crystal; space group; system; method; peak figure of merit with electrons at 600 K for the lattice scaled from 300 K
zinc-blende BePo; F-43m; temperature: 300; derived from AMSET without the carriers' screening of phonons (r²SCAN's bands fitted to HSE06's, with spin-orbit coupling), and from the phonons' Boltzmann equation (r²SCAN); 0.090